Compound & Symmetry & System & Theory & Remark & Result \\
\hline
β-gallium sesquioxide & - & C substituting for O paired with interstitial Li & r2SCAN meta-GGA & - & trap level Et − Ev (+/-) 2.42 eV \\
ZnAlSbTe & R3m & - & r2SCAN+rVV10 & - & Pugh's ratio B/G 1.88; longitudinal acoustic velocity 4.32 km/s; shear sound velocity 2.41 km/s; mean sound velocity vm 2.68 km/s; Debye temp. 261 K; minimum lattice thermal conductivity 0.54 W/(m K) \\
CaSrBa2S4 & P2/m & evaluated at temperature T = 300 K & r2SCAN+rVV10 & - & κph ∥ a 4.5 W/(m K); lattice thermal conductivity κl in the b direction 5.2 W/(m K); κL,c 4.5 W/(m K) \\
Ag2BiS3 & P-1 & - & r2SCAN meta-GGA & - & shear modulus G 16.9 GPa; Young's modulus of elasticity 44.8 GPa; ν 0.32; density ρ 6.78 g/cc; bulk modulus of elasticity 38.0 GPa; universal anisotropy index (5G_V/GR + KV/KR − 6) 0.63 \\
FeTlCl6 & R-3 & uud state & BLYP & - & magnetic moment 0.21 μB per atom \\
FeNi2S3 & P-62m & gap: own, wavelength: 193, period: 100, width: 30, height: 150 & r2SCAN, with independent particles & - & film refractive index at 193 nm 2.25; Im(ñ) of the film at 193 nm 1.53 \\
zirconium triselenide & P2_1/m & +2% [010] uniaxial strain, lateral dimensions fixed & r2SCAN+D3(BJ) & - & lowest optical-branch frequency at the BZ center (negative for an imaginary mode) 46.42 cm-1 \\
Lu(OH)2Cl & Pnma & - & r2SCAN+rVV10 & - & formation energy -2.32 eV atom⁻¹ \\
ferroelectric orthorhombic hafnium(IV) oxide & - & Sc substituting for Hf paired with Ta substituting for Hf & HSE06 hybrid DFT & some electrons of Sc_Hf–Ta_Hf(-6) may be the host's own; Sc_Hf–Ta_Hf(-6) may not be converged; some electrons of Sc_Hf–Ta_Hf(-8) may be the host's own; Sc_Hf–Ta_Hf(-8) may not be converged & trap level Et − Ev (6-/8-) 5.93 eV; trap depth Ec − Et (6-/8-) 0.15 eV \\
NiAl(110) on W-ended W2B(001) (CuAl2 structure) & - & - & r2SCAN+rVV10 & - & W_sep 4.42 J/m²; work of adhesion (capped at twice the metal surface energy) 4.00 J/m²; Young's contact angle 0 degrees; film–substrate separation 2.19 angstrom \\
TcTiO4 & I4_1md & - & r2SCAN meta-GGA & - & maximum altermagnetic splitting ΔE_max 0.63 eV; mean altermagnetic spin-splitting energy ⟨ΔE⟩ 0.138 eV; energy gain of the most stable altermagnetic configuration over the lowest non-altermagnetic one 3.9 meV per magnetic atom \\
CrZnTeO6 & P-31c & - & r2SCAN meta-GGA & - & tellurium 5p occupation number per atom 1.2; occupied Te 5p band center relative to the valence band maximum -6.30 eV; oxygen 2p occupation number per atom 5.0; occupied O 2p band center relative to the valence band maximum -3.54 eV \\